DFT results

According to HISS, tetragonal La<sub>2</sub>Ni<sub>3</sub>PtSi<sub>4</sub> [P-4m2, tetragonal] has a unit cell volume of 162.9 Å³ and a number of atoms in the cell of 10.
According to HISS, FrRbAg2Se2 [C2/m] has a unit cell volume of 380.9 Å³, a number of formula units Z of 2 and a volume per atom of 31.74 Å³.
According to GFN1-xTB (tight binding), B5N2P2As [I-4m2] has a volume of the conventional unit cell of 194.9 Å³ and a number of atoms in the cell of 20.
At the SCAN level, tetragonal Ba<sub>24</sub>LaO<sub>25</sub> [I4/m, tetragonal] shows a cell volume V of 2099 Å³, a number of formula units Z of 2 and a volume per atom of 20.99 Å³.
At the r²SCAN level, Cd3(BO3)2 [Pnnm] shows a cell volume V of 259.4 Å³ and a number of formula units Z of 2.
According to EAM (force field), Pt2Au3 [R-3m] has a cell volume V (hexagonal axes, Z = 3) of 261.4 Å³.
At the r²SCAN+rVV10 level, Sn2SbO6 [P21] shows a volume of the unit cell of 887.8 Å³ and a number of atoms in the cell of 72.
At the r²SCAN level, rhombohedral BaSc<sub>2</sub>B<sub>2</sub>O<sub>7</sub> [R32, rhombohedral] shows a volume of the unit cell (hexagonal axes, Z = 3) of 640.8 Å³.
According to HSE06, tetragonal Cu<sub>3</sub>NbSe<sub>4</sub> (copper niobium selenide) [I-42m, tetragonal] has a unit cell volume of 357.3 Å³ and a number of atoms in the cell of 16.
At the r²SCAN level, InTi3N5 [Cm] shows a conventional cell volume (Z = 2) of 228.6 Å³ and a volume per atom of 12.70 Å³.
According to r²SCAN, orthorhombic CuTaS<sub>2</sub> [Pnma, orthorhombic] has a unit cell volume of 262.6 Å³, a number of atoms in the cell of 16 and a volume per atom of 16.41 Å³.
According to r²SCAN, gamma-titanium aluminide [P4/mmm, tetragonal] has a unit cell volume of 32.10 Å³, a number of formula units Z of 1 and a volume per atom of 16.05 Å³.
According to r²SCAN, triclinic Na<sub>2</sub>Pd(CN)<sub>4</sub> [P-1, triclinic] has a unit cell volume of 188.3 Å³ and a number of formula units Z of 1.
According to r²SCAN, BaPdSnSi2 [I4mm] has a cell volume V (10 atoms) of 225.2 Å³.
According to PBEsol, MgY3Ir2 [P4/mmm] has a unit-cell volume (6 atoms) of 131.2 Å³.
According to r²SCAN, YInP2Se6 [P21] has a cell volume V (20 atoms) of 529.8 Å³.
According to r²SCAN+U+rVV10, rhombohedral NaNiAsO<sub>4</sub> [R-3, rhombohedral] has a unit cell volume (hexagonal axes, 42 atoms) of 555.2 Å³.
At the rev-vdW-DF2 level, monoclinic SbH (antimony monohydride) [P2<sub>1</sub>/m, monoclinic] (remark: doubtful) shows a cell volume of 85.38 Å³ and a number of atoms in the cell of 4.
At the LDA level, hexagonal Sr<sub>2</sub>Br<sub>3</sub>I [P-6m2, hexagonal] shows a cell volume of 272.4 Å³ and a number of atoms in the cell of 6.
According to HSE06, tetragonal Na<sub>2</sub>TeCl<sub>4</sub>Br<sub>2</sub> [I4/mmm, tetragonal] has a unit cell volume (18 atoms) of 540.7 Å³.
At the optB88-vdW level, rhombohedral CaTiO<sub>3</sub> (calcium titanate) [R-3, rhombohedral] shows a unit cell volume (hexagonal axes, 30 atoms) of 368.6 Å³.
According to rVV10, trigonal MoVS<sub>2</sub>Se<sub>2</sub> [P3m1, trigonal] has a volume of the unit cell (Z = 1) of 117.7 Å³ and a volume per atom of 19.61 Å³.
At the BLYP level, rhombohedral TlSiP [R3m, rhombohedral] shows a unit cell volume (hexagonal axes, 18 atoms) of 489.8 Å³.
According to r²SCAN+rVV10, tetragonal Sr<sub>2</sub>MgO<sub>2</sub>Br<sub>2</sub> [I4/mmm, tetragonal] has a cell volume of 273.4 Å³ and a number of formula units Z of 2.
According to SCAN, trigonal SrAs<sub>2</sub>O<sub>6</sub> [P-31m, trigonal] has a volume of the conventional unit cell of 111.4 Å³ and a number of atoms in the cell of 9.
At the LDA level, zincblende aluminum phosphide [F-43m, cubic] shows a cell volume V (Z = 4) of 161.4 Å³.
According to r²SCAN+rVV10, Cs6Fe4O7Se2 [P-3m1] has a unit cell volume of 434.5 Å³ and a number of atoms in the cell of 19.
At the r²SCAN+U level, Fe3BO6 [Pnma] shows a cell volume of 384.8 Å³ and a number of formula units Z of 4.
According to HSE06, L12 TiAl3 [Pm-3m] has a conventional cell volume (Z = 1) of 61.84 Å³.
At the r²SCAN+U level, triclinic Ni<sub>2</sub>MoO<sub>6</sub> [P1, triclinic] shows a volume of the unit cell (Z = 2) of 201.8 Å³.
According to r²SCAN, orthorhombic Ti<sub>3</sub>VN<sub>4</sub> [Cmmm, orthorhombic] has a unit cell volume (16 atoms) of 150.2 Å³.
According to r²SCAN+rVV10, triclinic Au<sub>2</sub>SnMoS<sub>6</sub> [P1, triclinic] has a unit cell volume (Z = 8) of 1775 Å³ and a volume per atom of 22.19 Å³.